Simulation summary

[r2SCAN] Ru2Rh9Pt in P4/mmm, no. 123: real part of the dielectric function at 633 nm = -38, ε_2 at 633 nm = 36
[r2SCAN+SOC] AgCuO2 in C2/m, no. 12, hole carriers (remark: The undoped crystal's own electrons and holes change the coefficient by 10 μV/K or more up to 10²⁰ per cm³ at 300 K, up to 10²¹ at 600 K and up to 10²¹ at 900 K, and the second set's often at heavier doping and lower temperature too. Those values, of which some even have their sign reversed, hang on the overlap, and on giving electrons and holes the same relaxation time. r2SCAN can close a real gap. HSE06 gives these bands a gap of 0.83 eV): Seebeck coefficient (1e+18 cm⁻³ doping, 600 K) = -20 μV/K, Seebeck coefficient (1e+19 cm⁻³ doping, 600 K) = -19 μV/K, Seebeck coefficient (1e+20 cm⁻³ doping, 600 K) = -5 μV/K, Seebeck coefficient (1e+21 cm⁻³ doping, 600 K) = 82 μV/K
[AM05] Mn2SnS4 in Cmmm, no. 65 (remark: doubtful: the gap is so narrow that the bands may be crossed or inverted): calculated smallest direct gap = 0.581 eV
[r2SCAN+rVV10] IrTeBr in R3m, no. 160: ΔH_f = -0.42 eV per atom
[HSE06] TlPuBr4 in C2/m: calculated 1L band gap = 2.86 eV
[r2SCAN] BaMgSn2 in Pnma: real part of the dielectric function at 633 nm = 13, ε_2 at 633 nm = 21
[r2SCAN+rVV10 shifted to the HSE06 gap] Tl2CuHgI6 in C2/m, no. 12: real part of the refractive index at 589 nm with the electric field 32° off the b axis = 1.96, n at 589 nm along the indicatrix axis 33° from the crystallographic c axis = 2.15, refractive index (589 nm, nearly ⊥ bc plane) = 2.68
[r2SCAN+rVV10] C16H16BrNO in P2_1, no. 4: ΔH_f = -0.11 eV per atom
[r2SCAN] YNbPt6 in P4/mmm: 4d-projected local density of states at the Fermi level per eV per yttrium atom = 0.023, 4d-projected local density of states at the Fermi level per eV per niobium atom = 0.78, 5d-projected local density of states at the Fermi level per eV per platinum atom = 0.068
[HSE06] alpha-GaN, Cd–Li complex (Cd_Ga–Li_Ga) (remark: the host may rearrange around Cd_Ga–Li_Ga(+1)): binding energy of the complex (Cd_Ga^× + Li_Ga^• ⇌ (Cd_Ga-Li_Ga)^•, positive = bound) = 1.12 eV
[r2SCAN] Ba4ZnTiTa2O12 in I4_1/amd, no. 141 (remark: has imaginary modes; without LO-TO splitting): ω_max(Γ) = 805 cm-1
[SOGGA] Cs3NaS in Pm-3m, no. 221: frequency of the lowest Γ-point optical mode (negative values denote imaginary frequencies) = 18.88 cm-1, birefringence n_∥ − n_⊥ relative to the optic axis = 0.000
[r2SCAN+SOC] Mo4Fe2C in Fd-3m, no. 227: μ₀M_spin = 0.53 T
[r2SCAN+rVV10] OsCl4F2 in P-1: ΔH_f = -1.02 eV per atom
[r2SCAN+rVV10] Ba3MnUS6 in R-3c: incompressibility = 56 GPa
[r2SCAN] CdSeO4 in Pmn2_1, no. 31, at T = 300 K: frequency ω at which the normalized cumulative κ_L reaches 50% = 44 cm-1, frequency ω at which the normalized cumulative κ_L reaches 90% = 111 cm-1